Computed values

Task: estimate the r2SCAN+SOC result for electrons in ZnGa$_2$TeSe$_3$ (space group P1, no. 1).
Answer: Seebeck coefficient at 900 K (doping 1e+18 per cm³) -510 μV/K, Seebeck coefficient at 900 K (doping 1e+19 per cm³) -318 μV/K and Seebeck coefficient at 900 K (doping 1e+20 per cm³) -162 μV/K